Simulation summary

Ti₄CN₃ [#10] by GGA-PBEsol => unit cell volume 75.70 Å³, number of formula units Z 1, volume per atom 9.463 Å³